| compound | space group | method | result | observed |
|---|---|---|---|---|
| SrO2 | I4/mmm, tetragonal | rev-vdW-DF2 | cell length a 3.538 angstrom; unit cell dimension c 6.695 angstrom | a = 3.56, c = 6.56 Å (C11 type) |
| GdRh2 | Fd-3m | rev-vdW-DF2 | cell length a 7.520 angstrom | a = 7.514 Å (MgCu2 type, Gd-rich sample) |
| Ga3AlBAs5 | Cm, monoclinic | HSE06 | cell length a 12.88 angstrom; lattice constant b 3.877 angstrom; unit cell dimension c 9.541 angstrom; density 4.957 g/cm^3; average nearest-neighbor distance ⟨dNN⟩ 2.309 angstrom; lattice parameter β (conventional cell) 119.0 deg | - |
| SnMoS3Se | C2/m, monoclinic | r²SCAN+rVV10 | cell length a 24.82 angstrom; lattice constant b 3.404 angstrom; unit cell dimension c 6.257 angstrom; density 5.042 g/cm^3; average nearest-neighbor distance ⟨dNN⟩ 2.465 angstrom; lattice parameter β (conventional cell) 103.7 deg | - |